* monoclinic RbKNiBr4 [P2_1/m]: r2SCAN+U+rVV10 distance to the next valence band of its spin 0.00 eV
* rhombohedral Cs3VF6 [R-3m]: r2SCAN+U distance to the next valence band of its spin 0.00 eV
* double perovskite Sr2CrSbO6 [I4/m]: r2SCAN+U distance to the next valence band of its spin 0.14 eV
* rhombohedral MgNi4O8 [R-3m]: r2SCAN+U distance to the next valence band of its spin 0.00 eV